Computed values

compound  theory  result
L10 NiCu  r²SCAN  average linear thermal expansion coefficient at 300 K 13.0 ppm/°C; average linear CTE (300–1000 K) 14.0 ppm/°C; coefficient of thermal expansion at 300 K in the full quasiharmonic approximation 14.0 ppm/°C; electronic thermal expansion coefficient αel 0.3 ppm/°C; Gruneisen constant at 300 K 2.00; isochoric temperature derivative of pressure at 300 K 7.2 MPa/K
full-Heusler Co₂FeAl  r²SCAN  average linear thermal expansion coefficient at 300 K 9.2 ppm/°C; average linear CTE (300–1000 K) 10.5 ppm/°C; coefficient of thermal expansion at 300 K in the full quasiharmonic approximation 9.6 ppm/°C; electronic thermal expansion coefficient αel 0.3 ppm/°C; Gruneisen constant at 300 K 1.66; isochoric temperature derivative of pressure at 300 K 5.3 MPa/K
orthorhombic perovskite yttrium scandate  r²SCAN  average linear thermal expansion coefficient at 300 K 7.3 ppm/°C; average linear CTE (300–1000 K) 8.6 ppm/°C; coefficient of thermal expansion at 300 K in the full quasiharmonic approximation 7.6 ppm/°C; Gruneisen constant at 300 K 1.42; isochoric temperature derivative of pressure at 300 K 3.8 MPa/K; ZPE-induced relative change in equilibrium volume 0.68 % of volume